First-principles data

K3In2Te4 (space group P-1) by r²SCAN -> cell volume (Z = 2) 777.4 Å³
Nd2YMgO5Cl (space group P2_1/c) by r2SCAN+rVV10 -> unit cell volume (40 atoms) 584.4 Å³
NbW6 (space group Fmmm) by PET-OMat-S (machine-learned potential) -> unit-cell volume 459.9 Å³, number of atoms in the cell 28, volume per atom 16.42 Å³
LaRuSi2 (space group Cmcm) by PBEsol -> volume of the conventional unit cell (16 atoms) 298.9 Å³